When Cl1 Cu1 H3 O3 Zn1 [No. 11] is calculated with r²SCAN+rVV10 shifted to the HSE06 gap, the static refractive index n(0) is 1.71, the ε_inf is 2.94, the n at 589 nm is 1.74, the Δn(λ → ∞) is 0.040, the optical birefringence at 589 nm is 0.046 and the Abbe number is 43.
When a Pm substitutional on Sr in In1 O6 Sr2 Ta1 [No. 12] is calculated with r²SCAN with HSE06 band edges, the luminescence band width at 300 K for capture of a hole by the defect with charge 0 is 0.69 eV.
We ran r²SCAN+rVV10 on As2 Be1 K2 Rb2 [No. 166] and found that its 1D u_rms(Rb) at 0 K is 0.058 Å, its 1D u_rms(K) at 0 K is 0.073 Å, its 1D u_rms(Be) at 0 K is 0.077 Å and its 1D u_rms(As) at 0 K is 0.055 Å.
When C4H16B5NO11 [P1] (-1.5% biaxial strain in the (001) plane) is calculated with rVV10 (remark: doubtful: the cell isn't fully relaxed), the average electron effective mass is 0.72 m₀.
We ran r²SCAN on Ca1 Mg1 O1 S1 [No. 29] and found that its energy above hull (E_hull) is 128 meV atom⁻¹, its cohesive energy (E_coh) is 4.99 eV atom⁻¹ and its crystallographic density Dx is 2.59 g/cm³.
When Al1 Co1 Mn1 Pt1 [No. 216] is calculated with GGA-PBEsol, the E_f is -0.52 eV atom⁻¹.
We ran r²SCAN+rVV10 on Cl4 Re1 Te2 [No. 82] and found that its mean Re Bader volume is 15.3 Å3, its mean Te Bader volume is 27.6 Å3 and its mean Cl Bader volume is 31.3 Å3.
When Al1 Ge3 Y2(001) surface [No. 62] (Ge termination above Ge and Y) is calculated with r²SCAN, the workfunction is 4.02 eV.